Simulation summary

Task: estimate the r2SCAN+rVV10 result for HfTaMoSe6 in P3.
Answer: unit cell volume (Z = 6) 1277 Å³

Task: estimate the PET-OMat-S (machine-learned potential) result for Cs₂ZrClBr₅ in #107.
Answer: cell volume 700.8 Å³, number of formula units Z 2 and volume per atom 38.93 Å³